Calculated properties

r2SCAN+rVV10 gives C9H10N4O2S (space group P-1) a unit cell volume of 489.8 Å³ and a number of formula units Z of 2. r²SCAN predicts that Sn2IrCoLa (space group P4/nmm) has a unit cell volume (Z = 2) of 210.5 Å³. r²SCAN gives Pt6TaHf2Sc3 (space group Cmmm) a cell volume (24 atoms) of 426.9 Å³. r²SCAN gives Ni3TiY2 (space group R-3m) a volume of the unit cell (hexagonal axes) of 299.7 Å³ and a number of atoms in the cell of 18. vdW-DF3-opt2 predicts that Mn5Si3O12 garnet has a unit cell volume (Z = 8) of 1645 Å³. GGA-PBEsol predicts that Co2YbO4 (space group P2/m) has a unit cell volume of 78.51 Å³ and a number of formula units Z of 1. r²SCAN gives Rh4Pd3BaO12 (space group Im-3) a unit cell volume (40 atoms) of 439.2 Å³. r²SCAN predicts that CuBS2 (space group P-1) has a unit cell volume (24 atoms) of 439.9 Å³ and a volume per atom of 18.33 Å³. r²SCAN gives AlHg2CuS4 (space group I-42m) a cell volume (Z = 2) of 350.2 Å³. GGA-PBEsol predicts that Ti6SeO5 (space group P-62m) has a conventional cell volume (12 atoms) of 127.8 Å³. r2SCAN+rVV10 gives Sc4O4SeS (space group P6_3/mmc) a cell volume of 276.0 Å³ and a number of formula units Z of 2. r2SCAN+D3(BJ) predicts that LiH3NCl (space group P2_1) has a volume of the conventional unit cell (Z = 2) of 134.7 Å³. r²SCAN predicts that HgZnTe2 (space group P-4m2) has a unit cell volume of 127.4 Å³, a number of formula units Z of 1 and a volume per atom of 31.85 Å³. HSE06+D3 predicts that C10H8N2S2 (space group P2_1/c) has a unit cell volume (Z = 2) of 482.0 Å³. vdW-DF-C09 gives CaKI2Br (space group Cmcm) a unit cell volume (Z = 4) of 713.5 Å³. MACE-MPA-0 (machine-learned potential) gives Zr3C (space group P6_322) a cell volume V (8 atoms) of 150.7 Å³ and a volume per atom of 18.84 Å³. MACE-MPA-0 (machine-learned potential) predicts that Ga2Fe (space group P4/mmm) (remark: not the ground state) has a volume of the conventional unit cell of 46.02 Å³ and a number of formula units Z of 1. PBE+D3(BJ) predicts that cubic perovskite HgCsF3 has a conventional cell volume (5 atoms) of 96.58 Å³. r2SCAN+rVV10 predicts that IrMgO3 (space group R-3) has a cell volume (hexagonal axes, Z = 6) of 316.5 Å³ and a volume per atom of 10.55 Å³. HSE06+D3 gives BeHgF2 (space group Fd-3m) a cell volume of 416.3 Å³, a number of formula units Z of 8 and a volume per atom of 13.01 Å³. r²SCAN gives cobalt phosphosulfide (space group Pmn2_1) a unit cell volume of 80.71 Å³, a number of formula units Z of 2 and a volume per atom of 13.45 Å³. DFT-LDA predicts that ZnCu2Zr (space group Fm-3m) has a unit cell volume of 221.8 Å³ and a number of atoms in the cell of 16. GGA-PBE gives Mn3RuN (space group C2) (remark: not the ground state; doubtful) a cell volume of 228.7 Å³ and a number of atoms in the cell of 20. GGA-PBEsol predicts that SnSi7 (space group Cmm2) has a cell volume V of 365.1 Å³ and a number of formula units Z of 2.